Simulation summary

Compound & Space group & Functional & Result \\
\hline
CrTi3Te6 & R-3, rhombohedral & r2SCAN meta-GGA & 3d orbital population per Cr atom (occupied states) 4.9; barycentre of the filled part of the Cr 3d band referenced to the Fermi energy -2.33 eV; 3d orbital population per Ti atom (occupied states) 2.8; barycentre of the filled part of the Ti 3d band referenced to the Fermi energy -2.25 eV; 5s orbital population per Te atom (occupied states) 1.8; barycentre of the filled part of the Te 5s band referenced to the Fermi energy -11.60 eV \\
Zr10Sn7 & P-31m, trigonal & r2SCAN meta-GGA & 4d orbital population per Zr atom (occupied states) 3.1; barycentre of the filled part of the Zr 4d band referenced to the Fermi energy -1.57 eV; 5s orbital population per Sn atom (occupied states) 1.3; barycentre of the filled part of the Sn 5s band referenced to the Fermi energy -7.74 eV; 5p orbital population per Sn atom (occupied states) 3.0; barycentre of the filled part of the Sn 5p band referenced to the Fermi energy -2.54 eV \\